Simulation summary

| compound | symmetry | system | functional | result |
|---|---|---|---|---|
| monoclinic KPrSiS4 | No. 4 | for T = 300 K | r2SCAN+rVV10 | phonon thermal conductivity along the a axis 1.0 W/(m K); lattice thermal conductivity κ_l in the b direction 1.2 W/(m K); κ_ph ∥ c 0.70 W/(m K) |
| trigonal Pd3As2S8 | No. 164 | for T = 600 K | r2SCAN+rVV10 | lattice component of thermal conductivity (κ_l) 1.1 W/(m K); isotope-pure lattice thermal conductivity (LTC) 1.1 W/(m K); polycrystalline lattice thermal conductivity (100 nm grain size) 0.85 W/(m K); lattice contribution to the thermal diffusivity 0.65 mm²/s; C_V per unit volume 1.70 MJ/(m³ K); C_v-weighted anharmonic phonon linewidth as % of frequency 3.2 |
| Ca2ZnN2 | I4/mmm | at 300 K | DFT-r2SCAN | lattice component of thermal conductivity (κ_l) 12 W/(m K); isotope-pure lattice thermal conductivity (LTC) 13 W/(m K); polycrystalline lattice thermal conductivity (100 nm grain size) 8.1 W/(m K); lattice contribution to the thermal diffusivity 5.6 mm²/s; C_V per unit volume 2.16 MJ/(m³ K); C_v-weighted anharmonic phonon linewidth as % of frequency 1.4 |
| MnGeO4 | Cmmm | at 300 K | r2SCAN+U | phonon thermal conductivity along the a axis 41 W/(m K); lattice thermal conductivity κ_l in the b direction 34 W/(m K); κ_ph ∥ c 68 W/(m K) |
| triclinic YVSe4 | No. 2 | for T = 300 K | r2SCAN+rVV10 | phonon thermal conductivity along the a axis 2.2 W/(m K); lattice thermal conductivity κ_l in the b direction 1.7 W/(m K); κ_ph ∥ c 0.74 W/(m K) |
| LaBiSe3 | P21/m | at 600 K | r2SCAN+rVV10 | phonon thermal conductivity along the a axis 0.53 W/(m K); lattice thermal conductivity κ_l in the b direction 0.98 W/(m K); κ_ph ∥ c 0.74 W/(m K) |
| beta-CsBiS2 | - | for T = 300 K | r2SCAN+rVV10 | lattice component of thermal conductivity (κ_l) 0.44 W/(m K); isotope-pure lattice thermal conductivity (LTC) 0.44 W/(m K); polycrystalline lattice thermal conductivity (100 nm grain size) 0.40 W/(m K); lattice contribution to the thermal diffusivity 0.37 mm²/s; C_V per unit volume 1.19 MJ/(m³ K); C_v-weighted anharmonic phonon linewidth as % of frequency 6.2 |
| monoclinic Ca2Ge3O8 | No. 12 | for T = 300 K | DFT-r2SCAN | phonon thermal conductivity along the a axis 7.4 W/(m K); lattice thermal conductivity κ_l in the b direction 6.1 W/(m K); κ_ph ∥ c 10 W/(m K) |
| CaTiTeO6 | P312 | at 600 K | DFT-r2SCAN | lattice component of thermal conductivity (κ_l) 3.6 W/(m K); isotope-pure lattice thermal conductivity (LTC) 3.6 W/(m K); polycrystalline lattice thermal conductivity (100 nm grain size) 2.9 W/(m K); lattice contribution to the thermal diffusivity 1.2 mm²/s; C_V per unit volume 2.95 MJ/(m³ K); C_v-weighted anharmonic phonon linewidth as % of frequency 3.8 |
| trigonal Cd3Te2S | No. 156 | for T = 300 K | r2SCAN+rVV10 | phonon thermal conductivity along the a axis 3.2 W/(m K); lattice thermal conductivity κ_l in the b direction 3.2 W/(m K); κ_ph ∥ c 2.8 W/(m K) |
| orthorhombic CsGdSiS4 | No. 19 | for T = 600 K | r2SCAN+rVV10 | phonon thermal conductivity along the a axis 0.57 W/(m K); lattice thermal conductivity κ_l in the b direction 0.81 W/(m K); κ_ph ∥ c 0.32 W/(m K) |
| orthorhombic RhSbS | No. 29 | for T = 300 K | DFT-r2SCAN | lattice component of thermal conductivity (κ_l) 19 W/(m K); isotope-pure lattice thermal conductivity (LTC) 19 W/(m K); polycrystalline lattice thermal conductivity (100 nm grain size) 8.6 W/(m K); lattice contribution to the thermal diffusivity 9.4 mm²/s; C_V per unit volume 2.02 MJ/(m³ K); C_v-weighted anharmonic phonon linewidth as % of frequency 0.31 |